Formula; Space group; Theory; Heat capacity C_v at 50 K [J/(mol K)]; Heat capacity C_v at 100 K [J/(mol K)]; Heat capacity C_v at 200 K [J/(mol K)]; Heat capacity C_v at 298 K [J/(mol K)]; Heat capacity C_v at 600 K [J/(mol K)]; Heat capacity C_v at 1000 K [J/(mol K)]
BaMn2(PO4)2; R-3; r²SCAN+U; 43; 105; 182; 226; 287; 309
Bi2AsS2; C2/m; r²SCAN+rVV10; 49.5; 85.5; 111.5; 118.5; 123.0; 124.0